Simulation summary

PBE+D3(BJ) run on SnS2 [Fd-3m, no. 227] finished: conventional cell volume (Z = 16) = 1109 Å³
PBEsol run on SrCu2GeS4 [P3221, no. 154] finished: conventional cell volume = 484.0 Å³, number of atoms in the cell = 24
BEEF-vdW run on YbGaSn [P63/mmc, no. 194] finished: conventional cell volume = 312.8 Å³, number of formula units Z = 4
sX-LDA run on cubic BaSnO3 [Pm-3m, no. 221] finished: conventional cell volume = 66.93 Å³, number of atoms in the cell = 5
r2SCAN0 run on Bi2Ge3O9 [P63/m, no. 176] finished: conventional cell volume (28 atoms) = 415.8 Å³
optB86b-vdW run on Sc4Se3Te3 [C2, no. 5] finished: conventional cell volume = 516.1 Å³, number of formula units Z = 2
r²SCAN run on hexagonal InGaO3 finished: conventional cell volume = 115.0 Å³, number of atoms in the cell = 10, volume per atom = 11.50 Å³
HSE06 run on Ti2HfTaC2N2 [C2/m, no. 12] finished: conventional cell volume (32 atoms) = 337.1 Å³, volume per atom = 10.54 Å³